First-principles data

r2SCAN+D3(BJ) gives triclinic C6H4F4Br2N2 in P-1 a unit-cell volume of 239.8 Å³, a number of formula units Z of 1 and a volume per atom of 13.32 Å³.